DFT results

Q: What does r²SCAN+U give for Li₂Mn₂(PO₄)₃ (P1̄)?
A: The largest local moment is 3.32 Bohr magnetons, the μ_0M_s is 0.00 T and the energy of the lowest non-ferromagnetic order relative to the ferromagnetic state is -3 meV per magnetic atom.

Q: What does r²SCAN+U give for ZnMn6O7 (R3)?
A: The largest local moment is 4.00 Bohr magnetons, the μ_0M_s is 0.00 T and the energy of the lowest non-ferromagnetic order relative to the ferromagnetic state is -154 meV per magnetic atom.

Q: What does r²SCAN+U give for CrTaO₄ (chromium tantalate) (Cmmm)?
A: The largest local moment is 2.45 Bohr magnetons, the μ_0M_s is 0.00 T and the energy of the lowest non-ferromagnetic order relative to the ferromagnetic state is -6 meV per magnetic atom.

Task: estimate the r²SCAN+rVV10 result for CrIr2O7 (Immm) (remark: the magnetic order is undecided).
Answer: largest local moment 0.89 Bohr magnetons, μ_0M_s 0.14 T, magnitude of the spin polarisation P at the Fermi energy 20 % and energy of the lowest non-ferromagnetic order relative to the ferromagnetic state 0.0 meV per magnetic atom